In_{Cd} in tetragonal ordered Mg0.25Hg0.5Cd0.25Te in No. 121 was studied in DD-RSH-CAM, where its (0/+) defect level above the top of the valence band equals 1.42 eV and its donor ionization energy (0/+) equals 0.00 eV.

orthorhombic Mg6La4CuAg in No. 42 was studied in PBEsol, where its mean density of states in a window of roughly ±0.4 eV centred on EF equals 0.840 states/eV per atom, its polycrystalline shear modulus in the Voigt-Reuss-Hill approximation equals 19.99 GPa, its E_Hill equals 51.47 GPa, its highest zone-center phonon frequency of the computed cell equals 262.1 1/cm, its excess enthalpy over a mechanical mixture of Pmm2 Mg3La2Ag and Pmm2 Mg3La2Cu equals 1.986 meV per atom and its νH equals 0.287.

trigonal Ga3PAs2 in No. 156 (+1.5% uniaxial deformation along [0001], cell otherwise fixed) was studied in MACE-MPA-0+D3(BJ) (machine-learned potential), where its E_strained − E_unstrained equals 2.235 meV per atom and its uniaxial stress (+ tensile, − compressive) equals 2.147 GPa.

Sc4IrBi in P21/m was studied in r2SCAN, where its electronic DOS at the Fermi energy equals 0.76 per eV per atom.

Antimony-121 Mössbauer spectra of orthorhombic Sr2CuSbP in No. 36 was studied in r2SCAN+rVV10, where its isomeric shift of Sb referred to InSb equals 0.58 mm/s, its antimony nuclear quadrupole coupling e²Qq equals -11.82 mm/s, its electric field gradient Vzz at Sb equals 27.0 ×10²¹ V/m² and its η of the EFG at Sb equals 0.50.

Within r2SCAN+U, scaled to measurement, orthorhombic Ca2HfO4 in No. 55 (ion: Mn2+) is found to have a Mn²⁺ luminescence energy from r2SCAN+U of 1.64 eV.

Within HSE06, the (001) surface of SrGe2F6 in C2/m (ending in Ge over F, from the bulk band edges) is found to have a surface ionization potential (IP) of 6.91 eV.

PtAu2 in P-3m1 was studied in r2SCAN, where its interband contribution to ε2 at 0.5 eV equals 65, its interband contribution to ε2 at 0.75 eV equals 37, its interband contribution to ε2 at 1 eV equals 22, its interband contribution to ε2 at 1.25 eV equals 20, its interband contribution to ε2 at 1.5 eV equals 21 and its interband contribution to ε2 at 2 eV equals 15.